First-principles data

r²SCAN run on Ca2Pt6AsP [Pmmn] finished: reflectance (450 nm) = 53 %, reflectance (550 nm) = 51 %, reflectance (633 nm) = 52 %, reflectance (650 nm) = 53 %
RS-DDH run on ScSn2TaO6 [Amm2] finished: calculated band gap = 3.50 eV
r²SCAN run on Y6O [Pnma] finished: largest atomic moment = 0.16 μB, magnetisation = 0.00 T, size of the spin polarisation at Fermi level = 0.00 %, lead of parallel spins over the best other order = -20 meV per magnetic atom
r2SCAN, harmonic run on lanthanum zirconate pyrochlore, element: La finished: lowest optical phonon at Γ (negative if imaginary) by r2SCAN = 54 cm⁻¹, highest phonon at Γ without the LO shift by r2SCAN = 737 cm⁻¹, lowest phonon among the waves that double the cell (negative if imaginary) by r2SCAN = 55 cm⁻¹, most imaginary phonon (negative, or 0 if there is none) by r2SCAN = 0 cm⁻¹, top of the phonon spectrum by r2SCAN = 747 cm⁻¹, mean phonon frequency by r2SCAN = 310 cm⁻¹
HSE run on Na2Cu2PuSe4 [C2/m] finished: calculated band gap = 0.34 eV
HISS+SOC run on Cs2Li3Br5 [C2/m], (010) surface, 6.5 Å film finished: surface ionization energy = 6.78 eV
r2SCAN+rVV10 run on Y2GeTe4 [C2/m], at 300 K finished: cubic forces at classical thermal displacements percent of harmonic = 22, four phonon percent of heat carrying phonons scattering = 15, tunnelling percent of conductivity = 21
r²SCAN run on BiCuPtSe3 [P2_12_12_1] finished: volume = 22.8 Å³ per atom
optB88-vdW run on neodymium hexaboride [Pm-3m] finished: elastic constant C33 = 461 GPa, elastic constant C44 = 67.0 GPa, elastic constant C66 = 67.0 GPa [experiment: C44 = 59 GPa (single crystal, 200 K, ultrasonic)]
GGA-PBEsol run on Nb2Pt3 [I4/mmm] finished: density = 16.34 g/cm³, mean distance to the nearest neighbour = 2.777 Å, lattice constant a = 2.787 Å, lattice constant c = 20.18 Å, mean distance from the Nb site to its 12 nearest neighbours = 2.799 Å
r²SCAN run on half-Heusler TiIrSn finished: calculated band gap with spin-orbit coupling = 0.00 eV
r²SCAN run on Cr2TiS4 [Cm] finished: bulk over shear modulus = 1.53, longitudinal sound speed = 5.86 km/s, transverse sound speed = 3.46 km/s, mean sound speed = 3.83 km/s, Debye temperature = 444 K, minimum lattice thermal conductivity = 1.1 W/(m K)